| compound | symmetry | functional | ΔH_f [eV per atom] | measured |
|---|---|---|---|---|
| Al8TiGe7O28 | P1 | DFT-HSE06 | -2.46 | - |
| hexagonal Zr5Ge3 | P63/mcm, no. 193 | DFT-r2SCAN | -0.87 | - |
| Ag2CdSnSe3Te | Cm | DFT-PBEsol | -0.25 | - |
| TiB | Pnma | PET-OMat (a learned potential that was trained on PBE), at its own relaxed structure and not DFT's | -0.84 | formation enthalpy -160.2 kJ/mol, or -0.8302 eV/atom (orthorhombic, 298 K) |
| monoclinic Y11MnW12O48 | P2/m, no. 10 | r2SCAN+U | -2.84 | - |
| monoclinic ZnBeAlPN4 | Pc, no. 7 | DFT-r2SCAN | -1.07 | - |
| trigonal In3BN2P2 | P3m1, no. 156 | RPA@r2SCAN | 0.01 | - |
| cotunnite-type BaI2 | - | PBE0 | -2.05 | formation enthalpy -605 kJ/mol (298 K) |